Simulation summary

We ran PBEsol on the Ti-Mn-Pt compound Ti$_5$MnPt$_6$ (Immm, no. 71) and found that its cell volume is 352.9 Å³ and its number of formula units Z is 2.
When barium lanthanum zinc sulfide (BaLa$_2$ZnS$_5$) (I4/mcm, no. 140) is calculated with PBEsol, the cell volume is 838.6 Å³, the number of atoms in the cell is 36 and the volume per atom is 23.29 Å³.
We ran vdW-DF3-opt2 on SiS2-type beryllium chloride and found that its cell volume (Z = 4) is 256.1 Å³ and its volume per atom is 21.34 Å³.
We ran r2SCAN+SOC on copper tin silicide (Cu$_5$SnSi) (P4/mmm, no. 123) and found that its cell volume (7 atoms) is 97.04 Å³ and its volume per atom is 13.86 Å³.
We ran MS-PBEl on W$_3$VCN (Imm2, no. 44) and found that its cell volume is 140.9 Å³ and its number of atoms in the cell is 12.
We ran r2SCAN+D3(BJ) on AuPSe$_2$ (Pm, no. 6) and found that its cell volume is 98.33 Å³ and its number of formula units Z is 1.
When niobium diselenide (P6$_3$/mmc, no. 194) is calculated with optB88-vdW, the cell volume (12 atoms) is 273.0 Å³.
When the Fe-Co-Ni compound FeCoNi$_3$ (R3m, no. 160) is calculated with MEAM (force field), the cell volume (hexagonal axes, 15 atoms) is 167.6 Å³.
When the Mn-Fe-Co compound MnFeCo$_2$ (Fm-3m, no. 225) is calculated with r2SCAN, the cell volume is 183.7 Å³ and the number of formula units Z is 4.
We ran BEEF-vdW on calcium indium oxide (Ca$_3$InO) (Pm-3m, no. 221) and found that its cell volume (5 atoms) is 119.6 Å³ and its volume per atom is 23.92 Å³.
We ran PBEsol on magnesium cadmium oxide (Mg$_4$CdO$_5$) (Immm, no. 71) and found that its cell volume is 204.4 Å³ and its number of atoms in the cell is 20.
We ran rVV10 on tin telluride (Pnma, no. 62) and found that its cell volume (Z = 4) is 272.6 Å³ and its volume per atom is 34.07 Å³.